{"formula": "CsRbRu2O8", "sg": "C2/m", "xc": "DFT-HSE06", "calculated bandgap energy [eV]": 1.57}
{"formula": "K2IrCl4F2", "sg": "C2/m", "xc": "DFT-r2SCAN", "valence band effective density of states N_v at 300 K [cm⁻³]": 8.8e+19, "ΔE to next VB (same spin) [eV]": 0.42, "absolute energy difference between the majority- and minority-spin VBMs [eV]": 0.27}